Within r2SCAN meta-GGA, NpCu2Si2 in I4/mmm is found to have a unit cell volume of 158.9 Å³ and a number of atoms in the cell of 10.
Within Stillinger-Weber (force field), Hg4Te3S in P-43m is found to have a cell volume V of 250.8 Å³ and a number of formula units Z of 1.
Within rev-vdW-DF2, Pb2CoO2Cl2 in I4/mmm is found to have a unit cell volume of 252.8 Å³, a number of formula units Z of 2 and a volume per atom of 18.06 Å³.
Ba2AgCu in R3m was studied in HISS, where its unit cell volume (hexagonal axes) equals 487.5 Å³ and its number of formula units Z equals 3.
WN in P63mc was studied in DFT (PBE), where its unit cell volume equals 47.40 Å³ and its number of atoms in the cell equals 4.
Cu2CaGeTe4 in I-42m was studied in HSE03, where its unit cell volume (Z = 2) equals 491.6 Å³.
Within SevenNet-0 (machine-learned potential), K2Au2I3Cl3 in Fmm2 is found to have a cell volume V of 1483 Å³ and a number of formula units Z of 4.
Within PET-MAD-S 1.6 (machine-learned potential), Ag3Cd in P6_3/mmc is found to have a cell volume of 143.9 Å³, a number of formula units Z of 2 and a volume per atom of 17.98 Å³.